DFT results

P-3m1 CaZn2As2(10-11) on P21/c Ba2Bi2O5(100) by r2SCAN+rVV10 with HSE06 band edges => band offset VBM(CaZn₂As₂) − VBM(Ba₂Bi₂O₅) 2.08 eV, band offset CBM(CaZn₂As₂) − CBM(Ba₂Bi₂O₅) 0.565 eV